Simulation summary

Crystal  Theory  Valence band offset Ev(CdF2) − Ev(Cs2TeBr6) [eV]  Conduction band offset Ec(CdF2) − Ec(Cs2TeBr6) [eV]
cubic CdF2(111)/cubic Cs2TeBr6(111) heterojunction  r2SCAN+rVV10 with HSE06 band edges  -2.27  0.51